{"formula": "PbSe", "sg": "Cmcm", "xc": "rev-vdW-DF2", "cell volume [Å³]": 229.6, "number of formula units Z": 4}
{"formula": "Sn3Pb3S2Se4", "sg": "C2", "xc": "PET-OMat-S (machine-learned potential)", "cell volume (24 atoms) [Å³]": 674.0}
{"formula": "In2MnCdF6", "sg": "Fm-3m", "xc": "DFT (PBEsol)", "remark": "not the ground state", "cell volume (Z = 4) [Å³]": 634.5}
{"formula": "PbS2O5", "sg": "P21/c", "xc": "DFT (PBE)", "cell volume (32 atoms) [Å³]": 488.8}
{"formula": "CaNi2Al", "sg": "Pmma", "xc": "DFT (r2SCAN)", "cell volume [Å³]": 134.5, "number of atoms in the cell": 8}
{"formula": "AlB2-type ZrB2", "sg": "P6/mmm", "xc": "SCAN", "cell volume (Z = 1) [Å³]": 30.62, "volume per atom [Å³]": 10.21}
{"formula": "Si2Se3O", "sg": "C2", "xc": "MACE-MPA-0+D3(BJ) (machine-learned potential)", "cell volume [Å³]": 274.8, "number of atoms in the cell": 12}
{"formula": "C9H8Br2O3", "sg": "P2_1", "xc": "r2SCAN+rVV10", "cell volume [Å³]": 473.4, "number of formula units Z": 2}
{"formula": "La5B3O13", "sg": "P63/m", "xc": "DFT (r2SCAN)", "cell volume [Å³]": 535.9, "number of formula units Z": 2, "volume per atom [Å³]": 12.76}
{"formula": "Pd2Cd", "sg": "C2/m", "xc": "DFT (PBEsol)", "cell volume [Å³]": 189.8, "number of atoms in the cell": 12}
{"formula": "hexagonal LaH3O3", "xc": "MS1", "cell volume (14 atoms) [Å³]": 143.9, "volume per atom [Å³]": 10.28}
{"formula": "Ti2Co5SiB2", "sg": "P4/mbm", "xc": "DFT (r2SCAN)", "cell volume [Å³]": 204.2, "number of atoms in the cell": 20, "volume per atom [Å³]": 10.21}
{"formula": "ordered Na0.5Li0.5Ta0.75Nb0.25O3", "sg": "R3", "xc": "r2SCAN+D3(BJ)", "cell volume (hexagonal axes) [Å³]": 671.4, "number of atoms in the cell": 60}
{"formula": "Pd14Au8Hg20Cd19S14", "sg": "P-4m2", "xc": "r2SCAN+rVV10", "cell volume (75 atoms) [Å³]": 1565}
{"formula": "BaGe2", "sg": "P-3m1", "xc": "WC", "cell volume [Å³]": 82.79, "number of formula units Z": 1, "volume per atom [Å³]": 27.60}
{"formula": "Ag5Au4Sn", "sg": "P-1", "xc": "DFT (r2SCAN)", "cell volume (Z = 1) [Å³]": 179.3}